1. rhombohedral Y3MgSc3Se8 (R-3m): r2SCAN E_above_hull 24 meV per atom, atomization energy per atom 5.02 eV per atom, density of states at the Fermi level 0.29 per eV per atom, bare Sommerfeld coefficient 10.2 mJ/(mol K²), crystal density 5.03 g cm⁻³
2. TiFeAl2 (F-43m): r2SCAN E_above_hull 87 meV per atom, atomization energy per atom 4.43 eV per atom, density of states at the Fermi level 0.15 per eV per atom, bare Sommerfeld coefficient 1.44 mJ/(mol K²), crystal density 4.76 g cm⁻³
3. cubic Ru2FeSi (Fm-3m): r2SCAN E_above_hull 0.0 meV per atom, atomization energy per atom 5.94 eV per atom, density of states at the Fermi level 0.51 per eV per atom, bare Sommerfeld coefficient 4.84 mJ/(mol K²), crystal density 9.38 g cm⁻³
4. monoclinic Au2PoS (Cm): r2SCAN+rVV10 E_above_hull 46 meV per atom, atomization energy per atom 3.29 eV per atom, density of states at the Fermi level 0.14 per eV per atom, bare Sommerfeld coefficient 1.28 mJ/(mol K²), crystal density 10.79 g cm⁻³, E_form (SOC) 0.045 eV per atom
5. tetragonal TiNbSn2Sb2 (P4mm): r2SCAN E_above_hull 96 meV per atom, atomization energy per atom 4.00 eV per atom, density of states at the Fermi level 0.34 per eV per atom, bare Sommerfeld coefficient 4.80 mJ/(mol K²), crystal density 7.86 g cm⁻³, E_form (SOC) -0.211 eV per atom
6. orthorhombic Zr6O2N (Pnnm): r2SCAN E_above_hull 20 meV per atom, atomization energy per atom 6.72 eV per atom, density of states at the Fermi level 0.50 per eV per atom, bare Sommerfeld coefficient 10.62 mJ/(mol K²), crystal density 6.84 g cm⁻³
7. hexagonal HfAuZn (P-62m): r2SCAN E_above_hull 0.0 meV per atom, atomization energy per atom 4.22 eV per atom, density of states at the Fermi level 0.24 per eV per atom, bare Sommerfeld coefficient 1.68 mJ/(mol K²), crystal density 13.75 g cm⁻³, E_form (SOC) -0.509 eV per atom
8. triclinic Au5In2Sb2 (P-1): r2SCAN E_above_hull 45 meV per atom, atomization energy per atom 3.10 eV per atom, density of states at the Fermi level 0.36 per eV per atom, bare Sommerfeld coefficient 7.74 mJ/(mol K²), crystal density 11.78 g cm⁻³, E_form (SOC) -0.099 eV per atom